Computed values

According to GAM, AuCaO2 (space group No. 65) has a unit cell volume (16 atoms) of 235.9 Å³ and a volume per atom of 14.74 Å³.
At the PET-MAD-S 1.6 (machine-learned potential) level, GaAs (gallium arsenide) (space group No. 123) shows a unit cell volume (Z = 1) of 39.50 Å³.
At the r2SCAN level, PtMgGe (space group No. 62) shows a cell volume (Z = 4) of 222.1 Å³.
According to PBEsol+U, Pd2LaCaSb2 (space group No. 164) has a unit cell volume of 143.9 Å³, a number of atoms in the cell of 6 and a volume per atom of 23.98 Å³.
According to SevenNet-l3i5 (machine-learned potential), ScYLi2Te4 (space group No. 10) has a volume of the unit cell of 219.6 Å³, a number of formula units Z of 1 and a volume per atom of 27.45 Å³.
At the r2SCAN+rVV10 level, W4Mg3Se8Br6 (space group No. 149) shows a unit cell volume of 508.4 Å³ and a number of formula units Z of 1.
According to r2SCAN, kyanite-type Al2GeO5 (space group No. 2) has a unit-cell volume (Z = 4) of 309.8 Å³.
At the r2SCAN level, Nb5TiGe3 (space group No. 146) shows a unit-cell volume (hexagonal axes, Z = 3) of 490.7 Å³.
According to r2SCAN, AlGa4As4N (space group No. 1) has a cell volume V of 197.9 Å³, a number of formula units Z of 1 and a volume per atom of 19.79 Å³.
At the PBE level, TaSn (space group P-3m1) shows a unit cell volume (4 atoms) of 99.23 Å³.
According to GFN1-xTB (tight binding), Ti3HfO8 (space group No. 65) has a cell volume of 232.5 Å³ and a number of atoms in the cell of 24.
According to r2SCAN+rVV10, Hg17Te2 (space group P-3m1) has a conventional cell volume (Z = 1) of 510.2 Å³.